Simulation summary

V3S(110)/AgInS2(110) interface | r2SCAN+rVV10 (remark: this method failed a lab check: work of separation) | work of separation (WoS) 1.73 J/m2
Fm-3m HfB12(111) on Pmmn Ag3Sn(100) | r2SCAN+rVV10 | work of separation (WoS) 2.13 J/m2 | shortest film–substrate distance 2.26 angstrom | ΔΦ (HfB12 relative to Ag3Sn) 0.76 eV
TiAl(001)/CrCl3(0001) interface | r2SCAN+rVV10 (remark: this method failed a lab check: work of separation) | work of separation (WoS) 1.99 J/m2
Cs2Se3(010)/GaAs(100) interface | r2SCAN+rVV10 | work of separation (WoS) 0.51 J/m2 | shortest film–substrate distance 2.44 angstrom | interface dipole potential -2.24 eV
PtSb(10-11)/Y2BiO2(103) interface | r2SCAN+rVV10 | work of separation (WoS) 1.43 J/m2 | shortest film–substrate distance 2.15 angstrom | ΔΦ (PtSb relative to Y2BiO2) 1.39 eV
Sb2Te2Se(0001)/BaF2(111) interface | r2SCAN+rVV10 | work of separation (WoS) 0.300 J/m2 | shortest film–substrate distance 3.54 angstrom | interface dipole potential 0.0823 eV
CdZnTe2(100) [zincblende (110)]/K2O(110) interface | r2SCAN+rVV10 | work of separation (WoS) 1.12 J/m2 | shortest film–substrate distance 1.88 angstrom | interface dipole potential 3.25 eV
CaO(100)/CsCuO(100) interface | r2SCAN+rVV10 | work of separation (WoS) 0.542 J/m2 | shortest film–substrate distance 2.45 angstrom | interface dipole potential 0.498 eV